Nb6SnSb (Amm2)
functional: r2SCAN
reflectivity for light of wavelength 450 nm: 52 %
reflectivity for light of wavelength 550 nm: 54 %
reflectivity for light of wavelength 633 nm: 56 %
reflectivity for light of wavelength 650 nm: 57 %

orthorhombic Rh4Hf3Si4 (No. 71)
functional: r2SCAN
reflectivity for light of wavelength 450 nm: 51 %
reflectivity for light of wavelength 550 nm: 49 %
reflectivity for light of wavelength 633 nm: 51 %
reflectivity for light of wavelength 650 nm: 51 %

η-Al2NiTi3O
functional: r2SCAN
reflectivity for light of wavelength 450 nm: 44 %
reflectivity for light of wavelength 550 nm: 48 %
reflectivity for light of wavelength 633 nm: 53 %
reflectivity for light of wavelength 650 nm: 54 %

BaYS2 (R3m)
functional: r2SCAN+rVV10
reflectivity for light of wavelength 450 nm: 11 %
reflectivity for light of wavelength 550 nm: 5 %
reflectivity for light of wavelength 633 nm: 22 %
reflectivity for light of wavelength 650 nm: 28 %

Ba2Au3InGe4 (P-4m2)
functional: r2SCAN
reflectivity for light of wavelength 450 nm: 49 %
reflectivity for light of wavelength 550 nm: 52 %
reflectivity for light of wavelength 633 nm: 52 %
reflectivity for light of wavelength 650 nm: 52 %

tetragonal Ir2ZrScCa (No. 119)
functional: r2SCAN
reflectivity for light of wavelength 450 nm: 43 %
reflectivity for light of wavelength 550 nm: 48 %
reflectivity for light of wavelength 633 nm: 48 %
reflectivity for light of wavelength 650 nm: 49 %

tetragonal Pd4Si (No. 125)
functional: r2SCAN
reflectivity for light of wavelength 450 nm: 51 %
reflectivity for light of wavelength 550 nm: 57 %
reflectivity for light of wavelength 633 nm: 62 %
reflectivity for light of wavelength 650 nm: 63 %

tetragonal Pd9SrAs2 (No. 141)
functional: r2SCAN
reflectivity for light of wavelength 450 nm: 58 %
reflectivity for light of wavelength 550 nm: 63 %
reflectivity for light of wavelength 633 nm: 61 %
reflectivity for light of wavelength 650 nm: 61 %

rhombohedral Mg8CaBa3 (No. 160)
functional: r2SCAN
reflectivity for light of wavelength 450 nm: 56 %
reflectivity for light of wavelength 550 nm: 63 %
reflectivity for light of wavelength 633 nm: 75 %
reflectivity for light of wavelength 650 nm: 75 %

orthorhombic Al5Ag3Ba (No. 63)
functional: r2SCAN
reflectivity for light of wavelength 450 nm: 65 %
reflectivity for light of wavelength 550 nm: 61 %
reflectivity for light of wavelength 633 nm: 59 %
reflectivity for light of wavelength 650 nm: 58 %

tetragonal Ga4InCa5 (No. 123)
functional: r2SCAN
reflectivity for light of wavelength 450 nm: 53 %
reflectivity for light of wavelength 550 nm: 65 %
reflectivity for light of wavelength 633 nm: 71 %
reflectivity for light of wavelength 650 nm: 71 %

cubic Zn3Zr3N (No. 227)
functional: r2SCAN
reflectivity for light of wavelength 450 nm: 34 %
reflectivity for light of wavelength 550 nm: 48 %
reflectivity for light of wavelength 633 nm: 52 %
reflectivity for light of wavelength 650 nm: 53 %

AgZn3Al2 (Pmc21)
functional: r2SCAN
reflectivity for light of wavelength 450 nm: 84 %
reflectivity for light of wavelength 550 nm: 84 %
reflectivity for light of wavelength 633 nm: 83 %
reflectivity for light of wavelength 650 nm: 82 %

Sr2Mg3Pd2 (C2/m)
functional: r2SCAN
reflectivity for light of wavelength 450 nm: 50 %
reflectivity for light of wavelength 550 nm: 64 %
reflectivity for light of wavelength 633 nm: 72 %
reflectivity for light of wavelength 650 nm: 73 %

tetragonal Zr9HfMg2 (No. 123)
functional: r2SCAN
reflectivity for light of wavelength 450 nm: 54 %
reflectivity for light of wavelength 550 nm: 56 %
reflectivity for light of wavelength 633 nm: 61 %
reflectivity for light of wavelength 650 nm: 61 %

ZrFe4Au (F-43m)
functional: r2SCAN
reflectivity for light of wavelength 450 nm: 53 %
reflectivity for light of wavelength 550 nm: 60 %
reflectivity for light of wavelength 633 nm: 62 %
reflectivity for light of wavelength 650 nm: 62 %

Ti4PdAu (P4/mmm)
functional: r2SCAN
reflectivity for light of wavelength 450 nm: 56 %
reflectivity for light of wavelength 550 nm: 60 %
reflectivity for light of wavelength 633 nm: 61 %
reflectivity for light of wavelength 650 nm: 61 %

Ba2Ni3CuSi2 (P3m1)
functional: r2SCAN
reflectivity for light of wavelength 450 nm: 41 %
reflectivity for light of wavelength 550 nm: 51 %
reflectivity for light of wavelength 633 nm: 52 %
reflectivity for light of wavelength 650 nm: 52 %

tetragonal Ir4La2Ge3P (No. 115)
functional: r2SCAN
reflectivity for light of wavelength 450 nm: 42 %
reflectivity for light of wavelength 550 nm: 42 %
reflectivity for light of wavelength 633 nm: 49 %
reflectivity for light of wavelength 650 nm: 49 %

monoclinic Al2Ta3Si4 (No. 5)
functional: r2SCAN
reflectivity for light of wavelength 450 nm: 45 %
reflectivity for light of wavelength 550 nm: 45 %
reflectivity for light of wavelength 633 nm: 46 %
reflectivity for light of wavelength 650 nm: 46 %

tetragonal Ni9SiSb2 (No. 123)
functional: r2SCAN
reflectivity for light of wavelength 450 nm: 50 %
reflectivity for light of wavelength 550 nm: 61 %
reflectivity for light of wavelength 633 nm: 67 %
reflectivity for light of wavelength 650 nm: 68 %

tetragonal GaCo3 (No. 139)
functional: r2SCAN
reflectivity for light of wavelength 450 nm: 49 %
reflectivity for light of wavelength 550 nm: 60 %
reflectivity for light of wavelength 633 nm: 62 %
reflectivity for light of wavelength 650 nm: 63 %

tetragonal LaLiKTe4 (No. 129)
functional: r2SCAN+rVV10
reflectivity for light of wavelength 450 nm: 20 %
reflectivity for light of wavelength 550 nm: 18 %
reflectivity for light of wavelength 633 nm: 53 %
reflectivity for light of wavelength 650 nm: 54 %

Pd3AgZn12 (P4/mmm)
functional: r2SCAN
reflectivity for light of wavelength 450 nm: 62 %
reflectivity for light of wavelength 550 nm: 68 %
reflectivity for light of wavelength 633 nm: 71 %
reflectivity for light of wavelength 650 nm: 71 %